{"formula": "monoclinic intermetallic In2Ga5", "sg": "C2/m, no. 12", "xc": "r²SCAN", "atomisation energy per atom [eV atom⁻¹]": 2.67, "DOS at the Fermi level [per eV per atom]": 0.35, "band-structure Sommerfeld coefficient γ_band [mJ/(mol K²)]": 5.81, "ρ_calc [g/cm3]": 6.51}
{"formula": "tetragonal EuPt2As2 (europium platinum arsenide)", "sg": "P4/nmm, no. 129", "xc": "r²SCAN", "formation energy relative to the convex hull [meV/atom]": 70, "atomisation energy per atom [eV atom⁻¹]": 4.74, "DOS at the Fermi level [per eV per atom]": 0.73, "band-structure Sommerfeld coefficient γ_band [mJ/(mol K²)]": 8.60, "ρ_calc [g/cm3]": 11.75, "formation enthalpy with spin-orbit coupling [eV atom⁻¹]": -0.864}